crystal, symmetry, system, functional, result
tetragonal barium silver silicide (BaAgSi₆), #123, on the lattice of BaAgGa6, DFT-HSE06, calculated bandgap 0.0 eV
tetragonal intermetallic CoPd₄Ga₅, #123, -, DFT-PBEsol, density of states within about 0.2 eV of the Fermi energy 0.419 states/eV per atom; spin polarisation near the Fermi level -1.68 %; largest atomic spin magnetic moment 0.650 μB
Fe4Pt3Pd, C2/m, -, DFT-r2SCAN, magnetization M 1.8 Bohr magnetons per atom
Ta2Cr2O11, R-3m, "S substituting for O (site 3 of 3), 1 in 22", DFT-HSE06, calculated widest gap in the density of states around EF 1.995 eV; calculated highest occupied to lowest unoccupied eigenvalue gap 1.995 eV